Computed values

Crystal  Space group  System  Functional  Remark  Result
Sc2InAl2N5  R3m  -  GW (G0W0 from r2SCAN)  -  calculated Eg (direct) 2.931 eV
DyPdIn(10-10) surface  P-62m  terminated by half a layer of DyPdIn, with In beneath  r²SCAN  -  E_vac − EF 3.88 eV
Ti3Nb2B6  Cmmm  -  r²SCAN  -  CIELAB lightness L* 75; a* coordinate in CIELAB color space -1; yellowness (b*) 1; CIELAB chroma C* 1
cubic ZrW2O8  P213  manganese atom occupying a zirconium lattice site (Mn_Zr), in the growth limit that most favours this defect  r2SCAN with HSE06 band edges  further charges may be stable  formation energy at the VBM for charge state +1 0.25 eV; formation energy at the VBM for charge state -1 4.05 eV; formation energy at the VBM for charge state -2 7.57 eV
Bi2SbAs  Fd-3m  -  r2SCAN+rVV10  -  volume per atom 29.0 A^3/atom
a-Hf0.8Ho0.2O1.9 in contact with GaN  -  -  r²SCAN  a learned potential made the glass  insulator density 9.11 g/cc; ion-clamped dielectric constant of the insulator 4.13
YAg2F5  Pnma  -  r²SCAN  -  one-dimensional rms displacement of Ag atoms at 298 K 0.133 angstrom; one-dimensional rms displacement of Y atoms at 298 K 0.105 angstrom; one-dimensional rms displacement of F atoms at 298 K 0.140 angstrom
diamond cubic Si  -  copper-aluminum pair (Cu_i–Al_Si)  r²SCAN  -  Eb (energy released on pairing) for Al_Si′ + Cu_i• ⇌ (Al_Si–Cu_i)× 0.59 eV
BaMnP2O7  P-1  neutral P-on-Mn antisite, 44-atom cell, from the pure elements  HSE  -  E_f 4.75 eV
Al5O3N3  Pmm2  -  r²SCAN  -  volume per atom 11.3 A^3/atom
Ti5Sn2P2  Cmce  -  r²SCAN  -  mean Bader charge on titanium atoms 1.21 e; mean Bader charge on tin atoms -1.20 e; mean Bader charge on phosphorus atoms -1.83 e
Y2Te4O11  C2/c  -  r²SCAN  -  rms displacement of O along the a axis at 298 K 0.093 angstrom; O rms displacement from equilibrium along b, ⟨u_b²⟩^(1/2), at 298 K 0.098 angstrom; root-mean-square displacement of oxygen along the c axis at 298 K 0.105 angstrom
Cs2GeTe4  Pnma  -  r2SCAN+rVV10  -  mh* along c 0.58 m_e; a-axis hole mass mh,a 3.4 m_e; m*h,b 4.1 m_e
full-Heusler TaFe2Al  -  ε_biax = +2.4% in the (110) plane, all other strains zero  HSE12s  -  calculated Eg (direct) 1.672 eV
cubic BeSe(100)/anti-K2NiF4-type Ca4P2O(001) heterostructure  -  -  r2SCAN+rVV10 with HSE06 band edges  -  valence band step from Ca4P2O to BeSe -0.160 eV; conduction band step from Ca4P2O to BeSe 1.14 eV
Mg2Zn2SeTe3  P-4m2  -  MACE-MPA-0 (machine-learned potential)  -  incompressibility 42 GPa
Ti3Ir2In3  P-62m  -  r²SCAN  -  stiffness matrix element C11 253 GPa; stiffness matrix element C12 123 GPa; stiffness matrix element C13 83.3 GPa; stiffness matrix element C33 264 GPa; stiffness matrix element C44 75.7 GPa
TlBa2YO5  Cmc21  -  r2SCAN shifted to the HSE06 gap  -  refractive index extrapolated to infinite wavelength 2.07; electronic contribution to the dielectric constant 4.31; refractive index at 589 nm 2.17; optical birefringence (λ → ∞) 0.042; optical anisotropy Δn (589 nm) 0.061; threshold energy for direct absorption of 1 per micrometer 2.69 eV
PtTeSe on MoSSe  -  -  r2SCAN+rVV10 with HSE06 band edges  this method failed a lab check: barrier for holes  valence band step from PtTeSe to MoSSe -0.003 eV
Re(10-10)/1L GaTe contact  -  -  r2SCAN+rVV10  the sheet didn't stay whole  unrelaxed interfacial cleavage energy 1.93 J m-2; interlayer distance 2.28 angstrom; work function Φ of the contact 4.87 eV; vacuum level shift on adding the 2D layer -0.416 eV
ordered Mo0.5W0.5Al3  C2/m  -  rev-vdW-DF2  -  net spin moment 0.07 μB per atom
NiPdCu4  P4/mmm  -  r²SCAN  -  EFG Vzz (Ni) 0.18 ×10²¹ V/m²; η of the EFG at Ni 0.00; magnitude of the Ni quadrupole coupling constant 0.719 MHz; highest ν_NQR(Ni) 0.360 MHz; EFG Vzz (Pd) 3.23 ×10²¹ V/m²; η of the EFG at Pd 0.00
La(CuxRh1−x)2Si2 (x = 0.75)  I4/mmm  random-alloy phase  r²SCAN  -  alloy mixing energy E_mix 21.6 meV atom⁻¹; solid-solution interaction parameter W 0.288 eV per shared site; calculated density 6.60 g/cc; unit-cell volume increase over the Vegard value 0.2 %
beta-HgCrO4  -  at a temperature of 300 K  r²SCAN  -  median MFP of heat-carrying phonons 3.9 nm; median velocity of the phonons responsible for heat conduction 1.6 km/s; median lifetime of the phonons responsible for heat conduction 2.7 ps